First-principles data

AgCrNpO₆ [P3̄1c, #163]; r2SCAN; computed band gap in the presence of spin-orbit coupling: 0.00 eV